According to HSE06+BSE, Cs2PdH6 [Fm-3m] has an optical gap (lowest bright exciton) of 3.740 eV and a real part of the complex refractive index at 589 nm with excitonic effects of 1.945.